Compound	Space group	System	Theory	Remark	Result
MgGa2SiN4	I-42m, No. 121	(110) surface	r2SCAN	-	surface formation energy 2.1 J/m²
Mg3Te4O11	P-1, No. 2	-	r2SCAN	-	ΔE(VB1–VB2) 0.01 eV
YbIrSn	P-62m	-	r2SCAN	-	E_form -0.8 eV per atom
calcite-type MgCO3(10−14) covered by Pb(111)	-	-	r2SCAN+rVV10	this method failed a lab check: a work of adhesion's change between two substrates	work of separation 0.290 J/m²; W_adh (upper limit 2 × metal surface energy) 0.291 J/m²; Young–Dupré contact angle 112 deg